| Formula | Space group | Functional | Remark | Bulk over shear modulus | Longitudinal sound speed [km/s] | Transverse sound speed [km/s] | Mean sound speed [km/s] | Debye temperature [K] | Minimum lattice thermal conductivity [W/(m K)] |
|---|---|---|---|---|---|---|---|---|---|
| Ga3Pd4Mg | R-3m | r²SCAN | metallic, and in good metals electrons carry most of the heat | 3.46 | 4.58 | 2.09 | 2.36 | 286 | 0.81 |
| Al2Cu3Ca | Cmmm | r²SCAN | metallic, and in good metals electrons carry most of the heat | 1.70 | 5.85 | 3.35 | 3.73 | 440 | 1.1 |
| Zr2WGe2 | P4/mbm | r²SCAN | metallic, and in good metals electrons carry most of the heat | 1.81 | 5.55 | 3.13 | 3.48 | 397 | 0.97 |
| LaAgBiSb | P4/nmm | r²SCAN+rVV10 | metallic, and in good metals electrons carry most of the heat | 1.87 | 3.57 | 2.00 | 2.22 | 220 | 0.46 |
| BaSeS3 | P21/m | r²SCAN+rVV10 | - | 2.79 | 3.26 | 1.61 | 1.80 | 180 | 0.40 |
| Au2Mg5Y | Immm | r²SCAN | metallic, and in good metals electrons carry most of the heat | 2.58 | 3.99 | 2.02 | 2.26 | 241 | 0.57 |
| PtPd2SrAs | P4/nmm | r²SCAN | metallic, and in good metals electrons carry most of the heat | 2.67 | 4.11 | 2.06 | 2.31 | 255 | 0.63 |
| BaAg2AlSe4 | I222 | r²SCAN+rVV10 | metallic, and in good metals electrons carry most of the heat | 2.50 | 3.63 | 1.85 | 2.08 | 210 | 0.47 |